DFT results

orthorhombic La₃GaO₆ (No. 36), gallium-on-lanthanum antisite (GaLa), 8b (0.19, 0.39, 0.04)
functional: r²SCAN with HSE06 band edges
remark: further charges may be stable
transition level ε(2+/0) measured from the VBM: 1.27 eV
transition level ε(2+/0) measured down from the CBM: 4.21 eV
transition level ε(0/2-) measured from the VBM: 3.86 eV
transition level ε(0/2-) measured down from the CBM: 1.62 eV

monoclinic La₂Cu₂Al (No. 15)
functional: DFT-r2SCAN
lanthanum 5d density of states at the Fermi energy per eV per lanthanum atom: 1.01
lanthanum 4f density of states at the Fermi energy per eV per lanthanum atom: 0.10
copper 3d density of states at the Fermi energy per eV per copper atom: 0.087
aluminum 3p density of states at the Fermi energy per eV per aluminum atom: 0.40

monoclinic Ba₂Hg(BO₃)₂ (No. 12)
functional: DFT-r2SCAN
V_zz at the Ba nucleus: -5.00 ×10²¹ V/m²
quadrupole asymmetry parameter for barium: 0.63
magnitude of e²qQ/h at the Ba site: 28.5 MHz
highest zero-field quadrupole resonance frequency of the Ba nuclei: 15.2 MHz
quadrupole asymmetry parameter for boron: 0.21

orthorhombic La₃GaOS₅ (No. 62), (001) surface plane, top layer S, then GaS, from the bulk band edges
functional: DFT-HSE06
surface ionization energy: 6.70 eV

tetragonal SrAl₂S₄ (No. 97)
functional: r²SCAN+U, at the ground state's structure
estimated energy of the trivalent cerium 5d state below the bottom of the conduction band: 1.87 eV

monoclinic HfTi₂NiSi₄ (No. 6)
functional: WC
DOS within ~0.2 eV of E_F: 0.548 states/eV per atom

hexagonal La₃Ag₃Au₂ (No. 189)
functional: DFT-r2SCAN
V_zz at the La nucleus: 3.72 ×10²¹ V/m²
magnitude of e²qQ/h at the La site: 18.5 MHz
highest zero-field quadrupole resonance frequency of the La nuclei: 3.97 MHz
V_zz at the Ag nucleus: -10.4 ×10²¹ V/m²
quadrupole asymmetry parameter for silver: 0.93

orthorhombic HfTiMn (No. 38)
functional: DFT-r2SCAN
average Bader charge of Hf: 0.78 e
average Bader charge of Ti: 0.35 e
average Bader charge of Mn: -1.13 e

cubic Na₃Bi (No. 225), hole-type charge carriers
functional: HSE06+SOC
highest power factor normalised by the relaxation time at 300 K: 6.0 ×10¹⁰ W/(m K² s)
highest power factor normalised by the relaxation time at 600 K: 22 ×10¹⁰ W/(m K² s)
highest power factor normalised by the relaxation time at 900 K: 42 ×10¹⁰ W/(m K² s)

Ba3Pt2Ga4 (C2/m)
functional: DFT-r2SCAN
Pt–Ga nearest-neighbor distance: 2.52 Å
Ba–Ga nearest-neighbor distance: 3.41 Å

rhombohedral Cs₂HgNbBr₆ (No. 166)
functional: r²SCAN+rVV10
Nb-site μ_spin magnitude (incl. SOC): 0.70 μB
total m_s (with SOC): 1.00 μB per formula unit

AgCuInGaTe4 (I-4), interstitial N
functional: the study of a defect (r²SCAN+rVV10, against HSE06's band edges)
E_f(defect) at E_F = (E_V + E_C)/2 for the most favorable chemical potentials: 3.57 eV
interstitial E_f at E_F = E_g/2 (elemental chemical potential): 2.54 eV